DFT (r2SCAN) gives Ca5Y4Os3O18 [Pc, no. 7] a net moment of 0.00 μB/formula unit.
vdW-DF-cx predicts that SrPbRu2O6 [I-42m, no. 121] (remark: another spin order may be lower) has a net moment of 2.97 μB/formula unit.